First-principles data

r2SCAN with spin-orbit coupling gives BiKNa2 in Pnma an E_inv (r2SCAN, negative for inverted bands) of -0.01 eV.
r2SCAN with spin-orbit coupling gives AuCsHg in P4/nmm an E_inv (r2SCAN, negative for inverted bands) of 1.25 eV.